Computed values

tetragonal Cu9Ga2Ge in No. 123 by r²SCAN -> reflectance (450 nm) 55 %, reflectance (550 nm) 75 %, reflectance (633 nm) 80 %, reflectance (650 nm) 80 %
rhombohedral Y2CrN in No. 166, +1.5% (0001) biaxial strain by PBEsol -> lowest optical phonon at the zone centre (negative if imaginary) 105.8 cm⁻¹
triclinic C11H11CdNO5 in No. 2 by r2SCAN+rVV10 -> mean Bader charge (N) -1.31 e, mean Bader charge (H) 0.08 e, mean Bader charge (Cd) 1.41 e, mean Bader charge (C) 0.48 e, mean Bader charge (O) -1.25 e
tetragonal TbRh2Ge2 in No. 139 by r²SCAN -> field gradient Vzz (Rh) -1.91 ×10²¹ V/m², field gradient's asymmetry (Rh) 0.00, field gradient Vzz (Ge) 3.91 ×10²¹ V/m², field gradient's asymmetry (Ge) 0.00, quadrupole coupling size (Ge) 18.5 MHz, highest NQR line (Ge) 3.09 MHz